Computed values

formula; functional; conduction band discontinuity ΔEc (positive if higher in β-Al₀.₇₅In₀.₅Ga₀.₇₅O₃) [eV]; computed band gap of β-Ga₂O₃ [eV]; computed band gap of β-Al₀.₇₅In₀.₅Ga₀.₇₅O₃ [eV]
β-Ga₂O₃/β-Al₀.₇₅In₀.₅Ga₀.₇₅O₃ heterojunction on a (010) β-Al₀.₇₅In₀.₅Ga₀.₇₅O₃ substrate; a dielectric-dependent hybrid+SOC; 0.0648; 4.87; 4.95